DFT results

## Cs2MgCrS4 [Fddd]
r2SCAN+rVV10 results
Mg quadrupolar coupling constant CQ (absolute value): 6.65 MHz
maximum magnesium nuclear quadrupole resonance (NQR) frequency: 1.98 MHz
main component Vzz of the EFG tensor at Cr: -0.75 ×10²¹ V/m²
η of the EFG at Cr: 0.81
Cr quadrupolar coupling constant CQ (absolute value): 2.72 MHz
maximum chromium nuclear quadrupole resonance (NQR) frequency: 1.50 MHz